According to r²SCAN+SOC, trigonal RbNbMoO$_{6}$ (space group P3) has a SOC-induced valence-band spin splitting of 2 meV and a conduction-band spin splitting of 45 meV.